MoF3 (R-3c) by r²SCAN+U -> magnetic moment 0.00 μB/formula unit
tetragonal CsReO4 (I41/a) by r²SCAN -> net magnetic moment 0.00 μB per formula unit
NaMnFeO4 (Pmmn) by r²SCAN (remark: the magnetic order is undecided) -> net magnetic moment 0.00 μB/formula unit
infinite-layer CaCuO2 by r²SCAN+U -> net magnetisation per formula unit 0.00 Bohr magnetons
V3Cu3B (Fd-3m) by GGA-PBE -> total magnetic moment 0.00 μB per formula unit
Ca16RhSi7O32 (Cm) by r²SCAN -> total spin moment 3.00 μB/formula unit
Na2BaSnS4 (I-42m) by r²SCAN -> total spin moment 0.00 μB per formula unit
GdGa3O6 (R3) by GGA-PBEsol (remark: another spin order may be lower) -> magnetic moment per formula unit 7.0 μB
Co2Ni3 (R-3m) by r²SCAN -> net moment 5.87 μB/formula unit
Ag2MgSiSe4 (I-42m) by r²SCAN -> magnetic moment 0.00 μB/formula unit
NaAg2YCl6 (R-3) by r²SCAN+rVV10 -> total spin moment 0.00 μB per formula unit
Co2Rh3 (Immm) by r²SCAN -> magnetic moment 0.00 μB per formula unit